Sr3Sc4O9 (R3)
functional: DFT-PBEsol
cell volume V (hexagonal axes, 48 atoms): 647.0 Å³

VRh$_3$Ga$_2$ (P4/mmm, #123)
functional: DFT (r2SCAN)
cell volume V (Z = 1): 80.97 Å³

ZrSn$_3$C$_4$ (P-43m, #215)
functional: DFT (r2SCAN)
cell volume V: 130.1 Å³
number of formula units Z: 1
volume per atom: 16.26 Å³

Ba3Ru4Ga4 (I-43m)
functional: DFT (r2SCAN)
cell volume V: 496.3 Å³
number of atoms in the cell: 22

RuCoNiSi$_6$ (P3m1, #156)
functional: DFT-PBE
cell volume V: 123.8 Å³
number of formula units Z: 1
volume per atom: 13.75 Å³

InUI$_6$ (C2/m, #12)
functional: r²SCAN+rVV10
cell volume V: 667.7 Å³
number of formula units Z: 2

InAl$_4$N$_5$ (Imm2, #44)
functional: PET-OMat-S (machine-learned potential)
cell volume V: 231.5 Å³
number of atoms in the cell: 20
volume per atom: 11.58 Å³

C15 CaAl2 (Fd-3m)
functional: revTPSS
cell volume V: 503.5 Å³
number of atoms in the cell: 24

UPS (P4/nmm)
functional: PET-OMat-S (machine-learned potential)
cell volume V: 111.5 Å³
number of formula units Z: 2
volume per atom: 18.58 Å³

MgNiAs (Pnma)
functional: DFT (r2SCAN)
cell volume V: 179.4 Å³
number of formula units Z: 4

Al$_4$AsSb$_3$ (P3m1, #156)
functional: PET-OMat-S (machine-learned potential)
cell volume V: 228.1 Å³
number of atoms in the cell: 8

TiRhAs (F-43m, #216)
functional: SCAN+rVV10
cell volume V (Z = 4): 197.0 Å³

KNa13LaTcSi4O20 (I-4)
functional: DFT (r2SCAN)
cell volume V: 1066 Å³
number of formula units Z: 2

ZrHfInC (P-6m2, #187)
functional: DFT-PBEsol
cell volume V (Z = 2): 140.4 Å³
volume per atom: 17.54 Å³

MnBO$_3$ (P2$_1$/m, #11)
functional: r²SCAN+U
cell volume V: 94.90 Å³
number of formula units Z: 2

Ti$_3$N$_2$O (C2/m, #12)
functional: r²SCAN+D3(BJ)-ATM
cell volume V (24 atoms): 229.0 Å³

CuAl$_2$ (P2$_1$/m, #11)
functional: DFT-PBEsol
cell volume V: 85.28 Å³
number of formula units Z: 2

NbSiSb (P4/nmm, #129)
functional: DFT (r2SCAN)
cell volume V: 109.7 Å³
number of formula units Z: 2

Co$_3$Pt$_2$Si$_{10}$ (C2/m, #12)
functional: DFT (r2SCAN)
cell volume V: 413.4 Å³
number of formula units Z: 2

defect chalcopyrite CdAl$_2$Te$_4$ (I-4, #82)
functional: DFT (LDA)
cell volume V (14 atoms): 427.1 Å³

Y3Sc2Al3 (Immm)
functional: DFT (r2SCAN)
cell volume V (Z = 2): 381.9 Å³
volume per atom: 23.87 Å³

Li$_4$BaBi$_2$ (C2/m, #12)
functional: DFT-PBEsol
cell volume V (Z = 2): 353.1 Å³

TiZrNiSi3 (Amm2)
functional: DFT-PBEsol
cell volume V: 177.9 Å³
number of atoms in the cell: 12

Ag5HgSbO6 (P-31c)
functional: MACE-MPA-0 (machine-learned potential)
cell volume V: 395.0 Å³
number of formula units Z: 2